First-principles data

We ran r²SCAN on FeRh8Pt2 (space group C2/m) and found that its second-order elastic constant C44 is 167 GPa, its second-order elastic constant C55 is 109 GPa, its second-order elastic constant C66 is 167 GPa, its second-order elastic constant C15 is -24.8 GPa, its second-order elastic constant C25 is -0.9 GPa and its second-order elastic constant C35 is 25.6 GPa.

We ran r²SCAN on VRh5Al4 (space group P4/mmm) and found that its second-order elastic constant C11 is 361 GPa, its second-order elastic constant C12 is 88.3 GPa, its second-order elastic constant C13 is 184 GPa, its second-order elastic constant C33 is 280 GPa, its second-order elastic constant C44 is 128 GPa and its second-order elastic constant C66 is 114 GPa.

We ran r²SCAN on ordered Mn2Se2.5S0.5 (space group C2/m) and found that its second-order elastic constant C44 is 26.8 GPa, its second-order elastic constant C55 is 15.9 GPa, its second-order elastic constant C66 is 28.1 GPa, its second-order elastic constant C15 is -2.2 GPa, its second-order elastic constant C25 is -3.1 GPa and its second-order elastic constant C35 is -6.7 GPa.

We ran r²SCAN on Sr5Ag5Zn2 (space group C2/m) and found that its second-order elastic constant C44 is 16.3 GPa, its second-order elastic constant C55 is 13.3 GPa, its second-order elastic constant C66 is 16.6 GPa, its second-order elastic constant C15 is 4.1 GPa, its second-order elastic constant C25 is -2.0 GPa and its second-order elastic constant C35 is 4.2 GPa.

We ran r²SCAN on Ca2ZnAsN (space group P21/m) and found that its second-order elastic constant C46 is 7.1 GPa.

When HoHSe (space group P-6m2) is calculated with r²SCAN, the second-order elastic constant C11 is 188 GPa, the second-order elastic constant C12 is 52.3 GPa, the second-order elastic constant C13 is 37.0 GPa, the second-order elastic constant C33 is 198 GPa and the second-order elastic constant C44 is 69.7 GPa.

When SbCl3 (space group Pnma) is calculated with r2SCAN+rVV10, the second-order elastic constant C44 is 8.5 GPa, the second-order elastic constant C55 is 9.3 GPa and the second-order elastic constant C66 is 11.5 GPa.

We ran r²SCAN on Li4SeO5 (space group C2/c) and found that its second-order elastic constant C11 is 161 GPa, its second-order elastic constant C12 is 53.7 GPa, its second-order elastic constant C13 is 22.3 GPa, its second-order elastic constant C22 is 106 GPa, its second-order elastic constant C23 is 61.7 GPa and its second-order elastic constant C33 is 133 GPa.

We ran r2SCAN+U on Sr2CoF6 (space group P2_1/c) and found that its second-order elastic constant C46 is 2.0 GPa.

We ran r2SCAN+rVV10 on La8GeAs3Se4 (space group R-3m) and found that its second-order elastic constant C11 is 125 GPa, its second-order elastic constant C12 is 37.9 GPa, its second-order elastic constant C13 is 53.1 GPa, its second-order elastic constant C33 is 104 GPa, its second-order elastic constant C44 is 58.5 GPa and its second-order elastic constant C14 is -22.3 GPa.

We ran r²SCAN on La2Ni3Zn2 (space group C2/m) and found that its second-order elastic constant C11 is 89.0 GPa, its second-order elastic constant C12 is 60.0 GPa, its second-order elastic constant C13 is 77.9 GPa, its second-order elastic constant C22 is 160 GPa, its second-order elastic constant C23 is 55.9 GPa and its second-order elastic constant C33 is 114 GPa.

When Hf4CN (space group I41md) is calculated with r²SCAN, the second-order elastic constant C11 is 366 GPa, the second-order elastic constant C12 is 102 GPa, the second-order elastic constant C13 is 105 GPa, the second-order elastic constant C33 is 393 GPa, the second-order elastic constant C44 is 130 GPa and the second-order elastic constant C66 is 45.7 GPa.

We ran r²SCAN on GaAl2C (space group P63/mmc) and found that its second-order elastic constant C11 is 269 GPa, its second-order elastic constant C12 is 78.3 GPa, its second-order elastic constant C13 is 21.2 GPa, its second-order elastic constant C33 is 260 GPa and its second-order elastic constant C44 is 23.1 GPa.

When EuPd (space group Cmcm) is calculated with r²SCAN, the second-order elastic constant C44 is 30.8 GPa, the second-order elastic constant C55 is 31.4 GPa and the second-order elastic constant C66 is 21.0 GPa.

When clinopyroxene CaMgGe2O6 is calculated with r²SCAN, the second-order elastic constant C46 is 16.5 GPa.

We ran r2SCAN+rVV10 on Ca4P2Te (space group I-42d) and found that its second-order elastic constant C11 is 98.7 GPa, its second-order elastic constant C12 is 27.0 GPa, its second-order elastic constant C13 is 19.1 GPa, its second-order elastic constant C33 is 107 GPa, its second-order elastic constant C44 is 25.1 GPa and its second-order elastic constant C66 is 22.7 GPa.

When Y5Cu4Ag (space group P4/mmm) is calculated with r²SCAN, the second-order elastic constant C11 is 121 GPa, the second-order elastic constant C12 is 49.4 GPa, the second-order elastic constant C13 is 51.8 GPa, the second-order elastic constant C33 is 120 GPa, the second-order elastic constant C44 is 36.3 GPa and the second-order elastic constant C66 is 36.1 GPa.

We ran r²SCAN on SrLa2RhO6 (space group P2_1/c) and found that its second-order elastic constant C11 is 201 GPa, its second-order elastic constant C12 is 145 GPa, its second-order elastic constant C13 is 87.8 GPa, its second-order elastic constant C22 is 221 GPa, its second-order elastic constant C23 is 90.7 GPa and its second-order elastic constant C33 is 188 GPa.

When Mg2P2Se6 (space group C2/m) is calculated with r2SCAN+rVV10, the second-order elastic constant C44 is 7.1 GPa, the second-order elastic constant C55 is 6.9 GPa, the second-order elastic constant C66 is 34.5 GPa, the second-order elastic constant C15 is 1.0 GPa, the second-order elastic constant C25 is -1.1 GPa and the second-order elastic constant C35 is -0.1 GPa.

We ran r²SCAN on Y3RhPt2Zn2Sn (space group Amm2) and found that its second-order elastic constant C11 is 130 GPa, its second-order elastic constant C12 is 101 GPa, its second-order elastic constant C13 is 93.3 GPa, its second-order elastic constant C22 is 148 GPa, its second-order elastic constant C23 is 88.5 GPa and its second-order elastic constant C33 is 157 GPa.

We ran r2SCAN+rVV10 on C6H22N4O16P4Zn4 (space group P-1) and found that its second-order elastic constant C45 is -0.7 GPa, its second-order elastic constant C46 is 1.4 GPa and its second-order elastic constant C56 is 6.5 GPa.

We ran r2SCAN+U on SrLaFeSnO6 (space group Pc) and found that its second-order elastic constant C44 is 95.5 GPa, its second-order elastic constant C55 is 88.4 GPa, its second-order elastic constant C66 is 72.0 GPa, its second-order elastic constant C15 is 1.4 GPa, its second-order elastic constant C25 is 2.6 GPa and its second-order elastic constant C35 is -4.3 GPa.

We ran r2SCAN+rVV10 on MnAl2Te4 (space group P-42m) and found that its second-order elastic constant C11 is 54.1 GPa, its second-order elastic constant C12 is 36.7 GPa, its second-order elastic constant C13 is 25.1 GPa, its second-order elastic constant C33 is 48.8 GPa, its second-order elastic constant C44 is 20.9 GPa and its second-order elastic constant C66 is 32.4 GPa.

When Mg2Pd4InSn (space group R-3m) is calculated with r²SCAN, the second-order elastic constant C11 is 197 GPa, the second-order elastic constant C12 is 95.4 GPa, the second-order elastic constant C13 is 78.4 GPa, the second-order elastic constant C33 is 216 GPa, the second-order elastic constant C44 is 34.1 GPa and the second-order elastic constant C14 is -22.8 GPa.

We ran r²SCAN on SrPt2GeSb (space group P21/m) (remark: elastically unstable) and found that its second-order elastic constant C46 is -14.7 GPa.

When Sr4InGe3 (space group Pmm2) is calculated with r²SCAN, the second-order elastic constant C44 is 24.2 GPa, the second-order elastic constant C55 is 27.4 GPa and the second-order elastic constant C66 is 38.3 GPa.

We ran r²SCAN on Ba6HfO8 (space group Fm-3m) and found that its second-order elastic constant C11 is 139 GPa, its second-order elastic constant C12 is 51.4 GPa and its second-order elastic constant C44 is 40.4 GPa.

When Mg4ZnIn5 (space group P-1) is calculated with r²SCAN, the second-order elastic constant C24 is 2.2 GPa, the second-order elastic constant C25 is -2.1 GPa, the second-order elastic constant C26 is -1.6 GPa, the second-order elastic constant C34 is -1.5 GPa, the second-order elastic constant C35 is 4.1 GPa and the second-order elastic constant C36 is 2.2 GPa.

When C16H10FNOS (space group P-1) is calculated with r2SCAN+rVV10, the second-order elastic constant C44 is 6.5 GPa, the second-order elastic constant C55 is 4.3 GPa, the second-order elastic constant C66 is 4.8 GPa, the second-order elastic constant C14 is 0.9 GPa, the second-order elastic constant C15 is 3.0 GPa and the second-order elastic constant C16 is -2.8 GPa.

When alpha-AgSO4 (space group C2/c) is calculated with r²SCAN, the second-order elastic constant C46 is 2.7 GPa.

We ran r²SCAN on Sc6BiSb2As3 (space group C2/m) and found that its second-order elastic constant C44 is 69.3 GPa, its second-order elastic constant C55 is 40.1 GPa, its second-order elastic constant C66 is 39.2 GPa, its second-order elastic constant C15 is 14.0 GPa, its second-order elastic constant C25 is -9.2 GPa and its second-order elastic constant C35 is -8.1 GPa.

When Ag3ZnF7 (space group Cm) is calculated with r²SCAN, the second-order elastic constant C11 is 72.7 GPa, the second-order elastic constant C12 is 61.9 GPa, the second-order elastic constant C13 is 38.5 GPa, the second-order elastic constant C22 is 124 GPa, the second-order elastic constant C23 is 67.1 GPa and the second-order elastic constant C33 is 81.7 GPa.